Crystal  Symmetry  Case  Functional  Remark  Result
Pd$_5$Ag$_2$Si$_3$  Cmc2$_1$, orthorhombic  -  DFT (r2SCAN)  -  net magnetization 0.00 Bohr magnetons per atom
La$_2$MnFeO$_6$  C2/m, monoclinic  -  r²SCAN+U  -  net magnetization 0.00 Bohr magnetons per atom
NiCu  Pmma, orthorhombic  -  AM05  doubtful: it includes the strain energy of another functional's geometry  ΔE$_f$ 0.05 eV atom⁻¹
ScCrO$_3$  R$\bar{3}$, rhombohedral  neutral vacancy on the scandium sublattice, Sc-rich regime  DFT (r2SCAN)  -  E$_f$ 9.84 eV